With r2SCAN+D4, we obtain for C4Cl2F6Te [C2/c] a unit cell volume of 889.0 Å³ and a number of formula units Z of 4.
Calculations on CuAsCl [P-3m1] with r2SCAN+rVV10 yield a cell volume V of 124.1 Å³ and a number of atoms in the cell of 6.
Calculations on Pm2S [P-3m1] with r2SCAN+rVV10 yield a cell volume V (3 atoms) of 85.35 Å³ and a volume per atom of 28.45 Å³.
Calculations on 1T-HfTe2 [P-3m1] with r2SCAN+D3(BJ) yield a cell volume (Z = 1) of 92.10 Å³.
Calculations on HfNbGe2 [Imm2] with PBEsol yield a unit cell volume (Z = 2) of 150.8 Å³.
With r2SCAN+rVV10, we obtain for AgSc2Se4 [Fd-3m] a unit-cell volume of 1377 Å³ and a number of atoms in the cell of 56.
Calculations on MgAlSbTe [Pmn21] with r2SCAN+rVV10 yield a conventional cell volume of 249.7 Å³, a number of formula units Z of 2 and a volume per atom of 31.21 Å³.
With PBEsol, we obtain for ZnHg2SSe2 [Cmc21] a unit cell volume (Z = 4) of 608.1 Å³ and a volume per atom of 25.34 Å³.
Calculations on Sc3AlN4 [R-3m] with MACE-MPA-0 (machine-learned potential) yield a unit cell volume (hexagonal axes) of 257.9 Å³ and a number of formula units Z of 3.
Calculations on Ca2Au6Zn3 [R-3c] with r2SCAN yield a conventional cell volume (hexagonal axes, 66 atoms) of 1292 Å³.
With r2SCAN, we obtain for Mn4GeAs [P4mm] a volume of the unit cell (Z = 1) of 93.60 Å³.
With PBEsol, we obtain for Sc3Co4Sn [R-3m] a unit cell volume (hexagonal axes) of 346.3 Å³ and a number of atoms in the cell of 24.
With r2SCAN, we obtain for CuGa3P2Te2 [P-4m2] a unit cell volume of 188.4 Å³ and a number of atoms in the cell of 8.
Calculations on InAsTe [Pnma] with rev-vdW-DF2 yield a unit cell volume of 362.4 Å³ and a number of atoms in the cell of 12.
With r2SCAN, we obtain for BaSr2CaO4 [P4/mmm] a cell volume of 141.4 Å³ and a number of atoms in the cell of 8.
Calculations on Ru2AgCuNi2 [Pm] with PET-OMat-S (machine-learned potential) yield a cell volume (Z = 1) of 79.68 Å³.